First-principles data

According to DFT (LDA), tetragonal nickel tantalate (NiTa2O6) (P4_2/mnm) has a net magnetic moment of 0.2 μB per atom.
At the DFT (r2SCAN) level, tetragonal Ga2MgSiN4 (I-42m) (-3% (001) biaxial strain) shows a strain normal to the (001) plane of 3.602 %.
According to r2SCAN+rVV10, a Fe(110) coating on corundum-structured Ga2O3(01−12) (remark: this method failed a lab check: a work of adhesion's change between two substrates) has a work of separation of 2.19 J/m², a work of adhesion (at most twice the metal's surface energy) of 2.19 J/m² and a contact angle of 103 degrees.
According to DFT (r2SCAN), monoclinic CuYTeS (P2_1/c) has an energy above hull of 35 meV/atom, a cohesive energy of 4.66 eV/atom, a density of 5.96 g/cm³ and a formation energy with spin-orbit coupling of -1.345 eV/atom.
According to DFT (r2SCAN), Pd5Se2 (C2/c) has a formation energy of -0.2 eV per atom.
According to r2SCAN shifted to the HSE06 gap, triclinic NbCuO3F (P-1) has a refractive index at 589 nm (at 38° from b) of 1.88, a refractive index at 589 nm (at 42° from a) of 2.01 and a refractive index at 589 nm (at 5° from c) of 2.15.
According to DFT (PBEsol), monoclinic In2Cu4Ca3 (C2/m) has a formation energy of -0.2 eV per atom.
According to DFT (r2SCAN), monoclinic BiK5O5 (C2/c) has an electrons per atom (filled shells, O 2p) of 5.1 and a band centre from the valence band top (filled shells, O 2p) of -0.94 eV.
At the r2SCAN+rVV10 level, FeC6N6H4 (P21/c) shows a field gradient Vzz (Fe) of -1.15 ×10²¹ V/m² and a field gradient's asymmetry (Fe) of 0.99.
At the DFT (r2SCAN) level, tetragonal CuYPH (P4/nmm) shows a mean Bader charge (Y) of 1.85 e, a mean Bader charge (Cu) of 0.17 e, a mean Bader charge (P) of -1.32 e and a mean Bader charge (H) of -0.71 e.
At the DFT (r2SCAN) level, Th3P4 (I-43d) shows a band gap's slope at 300 K of -0.08 meV/K, a band gap's zero point shift of -32 meV, a band gap's shift at 300 K of -45 meV, a band gap's change from 0 to 300 K of -13 meV and a mean electronic permittivity of 18.70.
At the r2SCAN + SOC level, V4Pd5Pt4 (I4/m) shows a magnetic anisotropy constant of -2.40 MJ/m³ and a magnetic anisotropy energy of -0.71 meV per magnetic atom.
At the DFT (r2SCAN) level, monoclinic Hf2K5F13 (C2/m) shows a volume of 17 Å³ per atom.
According to hybrid DFT (HSE06), the vacancy-F pair (Vac_{S}–F_{S}) in 2H-molybdenum disulfide (remark: F_S–v_S(+1) has its parts in two layers) has a net spin moment (charge +1) of 0 μB.
At the DFT (r2SCAN) level, orthorhombic Cu3Zr2Sc (Cmmm) shows a site moments (Sc) of 0.06 μB.
At the r2SCAN shifted to the HSE06 gap + SOC level, LaBi3O4Br4 (Amm2) shows a refractive index at long wavelengths of 2.40, an electronic permittivity of 5.78, a refractive index at 589 nm of 2.54, a birefringence at long wavelengths of 0.192, a birefringence at 589 nm of 0.229 and a Abbe number of 12.
According to DFT (r2SCAN), rhombohedral In2ScBiO6 (R3) (absolute temperature 600 K) has a median free path (heat carriers) of 30 nm, a median speed (heat carriers) of 2.6 km/s and a median lifetime (heat carriers) of 9.2 ps.
According to DFT (r2SCAN), the (31-1) surface of Pb2(SO4)F2 (C2/c) (ending in O (out of PbOF) over PbF (out of PbOF) and S, from the bulk band edges) has a surface ionization energy of 6.4 eV.
According to DFT (r2SCAN), tetragonal GaCo2Ti3 (P4/mmm) has a formation energy of -0.3 eV per atom.
According to DFT (r2SCAN), monoclinic Mo2AmO7F (P2/c) has an energy above hull of 19 meV/atom, a cohesive energy of 5.66 eV/atom, a density of 5.50 g/cm³ and a formation energy with spin-orbit coupling of -2.554 eV/atom.
At the DFT (r2SCAN) level, rhombohedral InZr2S (R3m) shows a resistivity times mean free path along worst axis of 43.5 ×10⁻¹⁶ Ω m².
At the DFT (r2SCAN) level, Pd12In3Al (P4/mmm) shows a bulk modulus of 165 GPa.
At the DFT (r2SCAN) level, rhombohedral PtPd2Ba (R-3m) shows a plasma frequency of 1.80 eV, a rms Fermi velocity of 1.84 ×10⁵ m/s, a resistivity times mean free path of 35.2 ×10⁻¹⁶ Ω m², a lowest plasma frequency of 1.77 eV, a highest plasma frequency of 1.85 eV and a resistivity times mean free path along best axis of 26.7 ×10⁻¹⁶ Ω m².
According to r2SCAN+rVV10 with HSE06 band edges, Li at the Zn position in orthorhombic Zn3HgSe4 (Pmn2_1) (Wyckoff site 4b, x = 0.25, y = 0.34, z = 0.49, growth conditions minimizing the defect formation energy) has a formation energy with Fermi level in mid gap of 0.06 eV.
According to r2SCAN+rVV10, the (110) surface of Au3TaTe4 (P-43m) (ending in half a plane of Au2Te2 over AuTaTe2) has an empty surface states below conduction bottom of 0.26 eV and a tensile surface stress averaged over directions of 0.3 N/m.
According to hybrid DFT (HSE06), monoclinic Y4SiTeSe2 (P2/m) has a calculated band gap with spin-orbit coupling of 0.00 eV.
At the r2SCAN+rVV10 level, Bi5CuS8 (F-43m) shows a distance to the next valence band of 0.15 eV.
At the DFT (r2SCAN) level, orthorhombic Np2MnCuO8 (Cmmm) shows a states at Fermi level with spin-orbit coupling of 0.21 per eV per atom.
According to r2SCAN+rVV10, a (110) slab of tetragonal Bi5AgBa8 (I-4) (outermost layer half a plane of Ag, subsurface Ba, from the bulk band edges) has a surface ionization energy of 3.4 eV.
According to DFT (r2SCAN), hexagonal InRhDy (P-62m) has a nearest neighbours (Rh–In) of 2.73 Å and a nearest neighbours (Dy–Rh) of 2.99 Å.
At the hybrid DFT (HSE06) level, MgGaTlSe2Te2 (C2) (+3% shear strain between [001] and [010]) (remark: without LO-TO splitting) shows a highest zone-center phonon frequency of 258 cm⁻¹.
At the DFT (r2SCAN) level, Sc4Rh2CuGa (R-3m) shows an elastic constant (C11) of 182 GPa, an elastic constant (C12) of 91.2 GPa, an elastic constant (C13) of 83.7 GPa, an elastic constant (C33) of 184 GPa, an elastic constant (C44) of 38.4 GPa and an elastic constant (C14) of -8.8 GPa.